First-principles data

- K2Cd(CO3)2 (space group R-3m): r²SCAN unit cell volume (hexagonal axes) 438.9 Å³, number of atoms in the cell 33, volume per atom 13.30 Å³
- NaCu$_{3}$O$_{2}$ (space group #166): GGA-PBE conventional cell volume (hexagonal axes, Z = 3) 275.7 Å³, volume per atom 15.32 Å³
- Hf2Zr4Ga3N3 (space group P1): HSE unit-cell volume 190.2 Å³, number of atoms in the cell 12, volume per atom 15.85 Å³
- Ca$_{3}$PCl$_{3}$ (space group #221): GGA-PBE unit cell volume 187.4 Å³, number of formula units Z 1, volume per atom 26.77 Å³